First-principles data

crystal, symmetry, functional, remark, result
BaBeSiO4, P31c, r2SCAN+rVV10, -, cell volume V (14 atoms) 179.9 Å³
B₂NAs, "P-4m2, No. 115", PBEsol, -, cell volume V 37.75 Å³; number of formula units Z 1
Ba₂LaRuO₆, "R-3, No. 148", HSE06, not the ground state, "cell volume V (hexagonal axes, 30 atoms) 465.7 Å³"
Li₃Ag₂H₃, "I4/mmm, No. 139", vdW-DF3-opt2, -, cell volume V 167.2 Å³; number of formula units Z 2
Li₄TlCrO₄, "Fmm2, No. 42", PBE+U, -, cell volume V (Z = 4) 496.0 Å³
Th3Si2, P4/mbm, r2SCAN0, -, cell volume V (Z = 2) 257.5 Å³; volume per atom 25.75 Å³
Co₂CuPtNi₂Si₆, "Pm, No. 6", PBEsol, -, cell volume V 157.7 Å³; number of atoms in the cell 12; volume per atom 13.14 Å³
Mn₅Ge₂, "Ibam, No. 72", r2SCAN, -, cell volume V 409.4 Å³; number of atoms in the cell 28
Cr₃B₄, "Immm, No. 71", r2SCAN, -, cell volume V (Z = 2) 114.8 Å³
Ra2CrTaO6, Fm-3m, r2SCAN+U, -, cell volume V 545.6 Å³; number of formula units Z 4; volume per atom 13.64 Å³
Y₂BeSi₂, "Amm2, No. 38", r2SCAN, -, cell volume V (20 atoms) 385.2 Å³; volume per atom 19.26 Å³
Ru3Pt, Imm2, PBEsol, -, cell volume V (8 atoms) 109.9 Å³; volume per atom 13.73 Å³
B19 VPt, -, OFR2, -, cell volume V (4 atoms) 55.44 Å³
RbKNa2Se2, P4mm, r2SCAN, -, cell volume V 180.2 Å³; number of atoms in the cell 6
CsNaSn₂O₃, "C2, No. 5", r2SCAN, -, cell volume V 686.8 Å³; number of atoms in the cell 28
ScZr₈, "P6/mmm, No. 191", r2SCAN, -, cell volume V (9 atoms) 207.8 Å³